When triclinic Ba4Ni4CrO3(PO4)(P2O7)3 (space group P1, No. 1) is calculated with r2SCAN+U, the formation energy per atom is -2.54 eV per atom. When K3La3CeSe8 (space group R-3m) is calculated with r2SCAN+rVV10, the K 3p PDOS per atom integrated over occupied states is 6.0, the band center ε_3p − E_VBM of occupied K states is -12.66 eV, the La 5d PDOS per atom integrated over occupied states is 1.7, the La 4f PDOS per atom integrated over occupied states is 0.2, the band center ε_4f − E_VBM of occupied La states is -0.53 eV and the Ce 5d PDOS per atom integrated over occupied states is 2.1. When monoclinic rubidium thiobarbiturate (RbC4O2N2H3S) (space group C2/m, No. 12) is calculated with HSE06, the calculated smallest direct gap is 3.99 eV and the calculated electronic band gap E_g with SOC included is 3.97 eV. When orthorhombic K2Ni3Se4 (space group Fddd, No. 70) is calculated with r2SCAN shifted to the HSE06 gap, the calculated energy difference ΔE (absorption onset minus band gap) is 0.44 eV, the photon energy at which the direct absorption coefficient reaches 10 μm⁻¹ is 2.49 eV, the absorption coefficient at 589 nm from direct transitions is 0.97 per μm and the limiting efficiency of a 0.5-micrometre-thick solar cell based on the direct absorption spectrum is 16.7 %. When hexagonal Y3Mg3Ag2Zn (space group P-62m, No. 189) is calculated with r²SCAN, the unscreened Drude plasma energy is 3.69 eV, the lowest unscreened intraband plasma energy over electric-field directions is 2.95 eV, the lowest-energy plasmon is 11.48 eV, the localized surface plasmon resonance quality factor −ε_1/ε_2 at 633 nm is 0.69, the solar absorptance α_s (opaque) is 33 % and the T_vis of a 10 nm film is 30 %. When Cr(110) on W-ended WC(0001) (tungsten carbide structure) is calculated with r2SCAN+rVV10, the interfacial work of separation is 4.89 J/m², the metal–substrate work of adhesion W_a (not exceeding 2σ_metal) is 4.89 J/m², the contact angle θ is 55.8 degrees and the vertical distance across the interface is 2.32 Å. We ran r²SCAN on monoclinic Sr2CaPtO6 (space group P21/c, No. 14) and found that its second-order elastic constant C11 is 178 GPa, its second-order elastic constant C12 is 109 GPa, its second-order elastic constant C13 is 85.7 GPa, its second-order elastic constant C22 is 174 GPa, its second-order elastic constant C23 is 72.0 GPa and its second-order elastic constant C33 is 220 GPa. When WPdNi2 (space group I-4m2) is calculated with PBEsol, the lowest zone-center optical phonon frequency (negative if imaginary) is 153.6 1/cm. We ran r2SCAN+rVV10 on Sn2As2Te5 (space group P-3m1) (-1% biaxial strain in the (0001) plane) (remark: doubtful) and found that its lowest zone-center optical phonon frequency (negative if imaginary) is -25.09 1/cm. When the (100) surface of MgAl2S4 (space group Fd-3m) is calculated with r²SCAN (remark: may be polar), the surface energy σ is 0.86 J/m². We ran r2SCAN+rVV10 on an orthorhombic Si2Se(010) slab (space group Cmcm, No. 63) and found that its E_vac − E_VBM is 4.81 eV. When cubic RuAl(110) on rhombohedral GeTe(11-20) is calculated with r2SCAN+rVV10 with HSE06 band edges (remark: this method failed a lab check: a barrier's change between two metals on one substrate), the E_c − E_F at the interface is 0.53 eV. When orthorhombic Ni5Si (space group Cmmm, No. 65) (spins alternating (100) planes) is calculated with PBEsol+SOC, the near-Fermi-level density of states (DOS, window half-width ≈ 0.4 eV) is 1.212 states/eV per atom and the largest atomic spin magnetic moment is 0.000 μ_B. We ran r²SCAN on tetragonal Sc5Zn2Te (space group I4/mcm, No. 140) and found that its shear modulus is 44.3 GPa, its Young's modulus (Y) is 110 GPa, its Poisson's ratio ν is 0.24, its crystallographic density D_x is 4.72 g/cm3, its bulk modulus B is 71.8 GPa and its elastic anisotropy (universal index) is 0.23. When 8H hexagonal barium manganese trioxide is calculated with r2SCAN+U, the 1D u_rms(Ba) at 0 K is 0.037 Å, the 1D u_rms(Mn) at 0 K is 0.035 Å and the 1D u_rms(O) at 0 K is 0.056 Å. When a neutral missing P atom in monoclinic rubidium neodymium tetraphosphate (RbNdP4O12) (space group C2/c, No. 15) (site 8f at 0.22 0.48 0.44, P-rich) is calculated with r²SCAN, the energy of formation is 10.57 eV.